Simulation summary

Compound	Space group	System	Functional	Density of electronic states g(E) within roughly 0.2 eV on either side of the Fermi level [states/eV per atom]	⟨vF⟩ [10⁵ m/s]	Strain energy per atom [meV/atom]	Half-trace of the in-plane stress tensor (compression negative) [GPa]
MoPtAl2	P4/mmm, No. 123	-3% equibiaxial strain in (001), other strain components zero	r2SCAN	0.668	3.293	37.45	-14.78